Calculated properties

NbPtSi (Pnma), (001) surface, 14.7 Å film
functional: PET-OMat-S (machine-learned potential)
surface energy: 2.15 J/m²

(112) Mn5SiB2 surface (I4/mcm)
functional: r²SCAN
surface energy: 2.24 J/m²